## rhombohedral MnNiI4 [R-3m]
r²SCAN+U+rVV10 results
electron occupation of the 3d subshell per nickel atom: 8.4
normalized first moment of the occupied Ni 3d projected density of states about the VBM: -3.99 eV
electron occupation of the 3d subshell per manganese atom: 5.2
normalized first moment of the occupied Mn 3d projected density of states about the VBM: -4.04 eV
electron occupation of the 5p subshell per iodine atom: 5.4
normalized first moment of the occupied I 5p projected density of states about the VBM: -2.25 eV

## monoclinic AuK2OH [P21/m]
r2SCAN results
electron occupation of the 3p subshell per potassium atom: 6.0
normalized first moment of the occupied K 3p projected density of states about the VBM: -12.60 eV
electron occupation of the 5d subshell per gold atom: 9.9
normalized first moment of the occupied Au 5d projected density of states about the VBM: -1.56 eV
electron occupation of the 2p subshell per oxygen atom: 5.2
normalized first moment of the occupied O 2p projected density of states about the VBM: -1.81 eV

## cubic MnAgO3 [Im-3]
r²SCAN+U results
electron occupation of the 4d subshell per silver atom: 9.3
occupied Ag 4d band centre relative to EF: -3.76 eV
electron occupation of the 3d subshell per manganese atom: 4.8
occupied Mn 3d band centre relative to EF: -4.49 eV
electron occupation of the 2p subshell per oxygen atom: 5.0
occupied O 2p band centre relative to EF: -3.83 eV

## monoclinic NH4AsO2 [P21/c]
r²SCAN+rVV10 results
electron occupation of the 4p subshell per arsenic atom: 1.8
normalized first moment of the occupied As 4p projected density of states about the VBM: -3.62 eV
electron occupation of the 2p subshell per oxygen atom: 5.0
normalized first moment of the occupied O 2p projected density of states about the VBM: -2.92 eV

## hexagonal LiMnO4·3H2O [P63mc]
r²SCAN+rVV10 results
electron occupation of the 3d subshell per manganese atom: 4.7
normalized first moment of the occupied Mn 3d projected density of states about the VBM: -4.13 eV
electron occupation of the 2p subshell per oxygen atom: 4.8
normalized first moment of the occupied O 2p projected density of states about the VBM: -2.35 eV
electron occupation of the 1s subshell per hydrogen atom: 0.3
normalized first moment of the occupied H 1s projected density of states about the VBM: -6.10 eV

## tetragonal Sn3Ni4Sr2Ge [P-4m2]
r2SCAN results
electron occupation of the 4s subshell per germanium atom: 1.6
occupied Ge 4s band centre relative to EF: -8.50 eV
electron occupation of the 4p subshell per germanium atom: 3.2
occupied Ge 4p band centre relative to EF: -2.89 eV

## Sc3In3TiSe8 [R-3m]
r²SCAN+rVV10 results
electron occupation of the 3d subshell per scandium atom: 1.7
electron occupation of the 5s subshell per indium atom: 1.7
occupied In 5s band centre relative to EF: -3.85 eV
electron occupation of the 5p subshell per indium atom: 1.1
electron occupation of the 3d subshell per titanium atom: 2.6
occupied Ti 3d band centre relative to EF: -3.22 eV

## triclinic C21H34O4SSi [P1]
r²SCAN+rVV10 results
electron occupation of the 2p subshell per oxygen atom: 4.8
normalized first moment of the occupied O 2p projected density of states about the VBM: -3.13 eV
electron occupation of the 3p subshell per sulfur atom: 1.7
normalized first moment of the occupied S 3p projected density of states about the VBM: -6.77 eV

## Tl4PbPu3O12 [Im-3m]
r²SCAN+U results
electron occupation of the 2p subshell per oxygen atom: 4.5
normalized first moment of the occupied O 2p projected density of states about the VBM: -2.55 eV

## Rb2ScGaBr6 [R-3]
r²SCAN+rVV10 results
electron occupation of the 4p subshell per bromine atom: 5.5
normalized first moment of the occupied Br 4p projected density of states about the VBM: -2.24 eV

## orthorhombic ZnSc3N [Imma]
r2SCAN results
electron occupation of the 3d subshell per scandium atom: 1.9
occupied Sc 3d band centre relative to EF: -1.90 eV
electron occupation of the 3d subshell per zinc atom: 9.9
occupied Zn 3d band centre relative to EF: -6.88 eV
electron occupation of the 2p subshell per nitrogen atom: 4.3
occupied N 2p band centre relative to EF: -4.30 eV

## monoclinic Sn2PdCl6 [P21/c]
r²SCAN+rVV10 results
electron occupation of the 4d subshell per palladium atom: 8.8
normalized first moment of the occupied Pd 4d projected density of states about the VBM: -1.88 eV
electron occupation of the 5s subshell per tin atom: 1.9
normalized first moment of the occupied Sn 5s projected density of states about the VBM: -4.50 eV
electron occupation of the 5p subshell per tin atom: 1.3
electron occupation of the 3p subshell per chlorine atom: 5.4

## monoclinic HgLi2GeF8 [C2/m]
r2SCAN results
electron occupation of the 5d subshell per mercury atom: 9.8
normalized first moment of the occupied Hg 5d projected density of states about the VBM: -3.91 eV
electron occupation of the 4s subshell per germanium atom: 0.5
normalized first moment of the occupied Ge 4s projected density of states about the VBM: -7.84 eV
electron occupation of the 4p subshell per germanium atom: 0.7
normalized first moment of the occupied Ge 4p projected density of states about the VBM: -5.09 eV

## triclinic N4H18Te2O10F6S2 [P1]
r²SCAN+rVV10 results
electron occupation of the 5p subshell per tellurium atom: 1.7
normalized first moment of the occupied Te 5p projected density of states about the VBM: -4.75 eV
electron occupation of the 3p subshell per sulfur atom: 1.2
normalized first moment of the occupied S 3p projected density of states about the VBM: -5.73 eV
electron occupation of the 2p subshell per oxygen atom: 4.9
normalized first moment of the occupied O 2p projected density of states about the VBM: -2.65 eV

## orthorhombic GaHfScGe3 [Amm2]
r2SCAN results
electron occupation of the 3d subshell per scandium atom: 2.0
occupied Sc 3d band centre relative to EF: -1.95 eV
electron occupation of the 5d subshell per hafnium atom: 3.2
occupied Hf 5d band centre relative to EF: -2.65 eV
electron occupation of the 4s subshell per gallium atom: 1.1
occupied Ga 4s band centre relative to EF: -6.18 eV

## monoclinic ThK2S3 [C2/m]
r²SCAN+rVV10 results
electron occupation of the 3p subshell per potassium atom: 6.0
normalized first moment of the occupied K 3p projected density of states about the VBM: -12.25 eV
electron occupation of the 6d subshell per thorium atom: 2.2
electron occupation of the 5f subshell per thorium atom: 0.6
normalized first moment of the occupied Th 5f projected density of states about the VBM: -0.49 eV
electron occupation of the 3p subshell per sulfur atom: 4.9

## orthorhombic Zn4Pt2Ir [Cmmm]
r2SCAN results
electron occupation of the 5d subshell per iridium atom: 8.6
occupied Ir 5d band centre relative to EF: -2.15 eV
electron occupation of the 5d subshell per platinum atom: 9.3
occupied Pt 5d band centre relative to EF: -3.67 eV
electron occupation of the 3d subshell per zinc atom: 10
occupied Zn 3d band centre relative to EF: -7.26 eV

## orthorhombic GaIn2Pt2PdZr3 [Amm2]
r2SCAN results
electron occupation of the 4d subshell per zirconium atom: 2.9
occupied Zr 4d band centre relative to EF: -2.76 eV
electron occupation of the 4d subshell per palladium atom: 9.2
occupied Pd 4d band centre relative to EF: -4.12 eV
electron occupation of the 5d subshell per platinum atom: 8.8
occupied Pt 5d band centre relative to EF: -4.22 eV

## BaV2As2 [I4/mmm]
r2SCAN results
electron occupation of the 4p subshell per arsenic atom: 4.2
occupied As 4p band centre relative to EF: -3.12 eV

## rhombohedral GdLi8O6 [R-3]
r2SCAN results
electron occupation of the 5d subshell per gadolinium atom: 1.4
occupied Gd 5d band centre relative to EF: -2.21 eV
electron occupation of the 4f subshell per gadolinium atom: 7.0
occupied Gd 4f band centre relative to EF: -2.20 eV
electron occupation of the 2p subshell per oxygen atom: 5.2
occupied O 2p band centre relative to EF: -1.45 eV

## cubic AlMgSrBa [F-43m]
r2SCAN results
electron occupation of the 5p subshell per barium atom: 6.0
occupied Ba 5p band centre relative to EF: -13.76 eV
electron occupation of the 3p subshell per aluminum atom: 3.3
occupied Al 3p band centre relative to EF: -0.81 eV

## V6WCo [Pm-3]
r2SCAN results
electron occupation of the 3d subshell per vanadium atom: 4.0
occupied V 3d band centre relative to EF: -1.67 eV
electron occupation of the 5d subshell per tungsten atom: 5.2
occupied W 5d band centre relative to EF: -2.39 eV
electron occupation of the 3d subshell per cobalt atom: 7.8
occupied Co 3d band centre relative to EF: -2.04 eV

## rhombohedral ScLa3Ba3Te8 [R-3m]
r²SCAN+rVV10 results
electron occupation of the 5p subshell per barium atom: 6.0
occupied Ba 5p band centre relative to EF: -14.56 eV
electron occupation of the 5d subshell per lanthanum atom: 2.0
electron occupation of the 4f subshell per lanthanum atom: 0.2
occupied La 4f band centre relative to EF: -2.75 eV
electron occupation of the 3d subshell per scandium atom: 1.7

## monoclinic Ag8Se2S [Cm]
r2SCAN results
electron occupation of the 4d subshell per silver atom: 9.8
normalized first moment of the occupied Ag 4d projected density of states about the VBM: -4.40 eV
electron occupation of the 4p subshell per selenium atom: 4.8
normalized first moment of the occupied Se 4p projected density of states about the VBM: -3.31 eV
electron occupation of the 3p subshell per sulfur atom: 4.9
normalized first moment of the occupied S 3p projected density of states about the VBM: -3.39 eV